Simulation summary

RuPt2Au (space group R-3m) by r2SCAN meta-GGA -> volume 15.4 Å³ per atom
LaYO2Te (space group I4mm), -2.4% biaxial strain in the (001) plane by SevenNet-0 (machine-learned potential) -> volume 20.5 Å³ per atom
baddeleyite-type hafnium oxide, Cu_i–In_Hf by r2SCAN meta-GGA (remark: the host may rearrange around In_Hf–Cu_i(-2)) -> transition level above valence band (0/-2) 4.14 eV
KAgPO4 (space group Pna21) by r2SCAN meta-GGA -> electrons per atom (filled shells, K 3p) 6.0, band centre from the valence band top (filled shells, K 3p) -11.62 eV, electrons per atom (filled shells, Ag 4d) 9.5, band centre from the valence band top (filled shells, Ag 4d) -2.85 eV, electrons per atom (filled shells, P 3p) 1.1, band centre from the valence band top (filled shells, P 3p) -5.25 eV